Calculated properties

compound; symmetry; theory; remark; formation energy from the elements [eV/atom]
Hf2FeSi; Amm2; DFT (r2SCAN); doubtful: the cells may be in different spin or electronic states, so their differences needn't come from the stated change; -0.44
Sr2RhO4; I41/acd; DFT (r2SCAN); -; -2.23
ilmenite-type ZnMnO3; -; r2SCAN+U; -; -1.82
LaW2N3; Cmmm; DFT (r2SCAN); -; -0.98
Ba2CuTeO6; C2/m; r2SCAN+U, corrected for spin-orbit coupling; -; -2.09
CuIn8; I4/mmm; DFT (r2SCAN); -; 0.08
SrPtAuAl5; Imm2; DFT (r2SCAN); -; -0.70
La2Au3ZnSi4; P-4m2; DFT (r2SCAN); -; -0.64